First-principles data

Q: What does r2SCAN give for Ti2RuRh (Fm-3m)?
A: The cell volume (Z = 4) is 232.6 Å³ and the volume per atom is 14.54 Å³.